compound, symmetry, method, cell volume V (hexagonal axes) [Å³], number of formula units Z
CsYCl2Br2, R3m, PET-OMat-S (machine-learned potential), 634.4, 3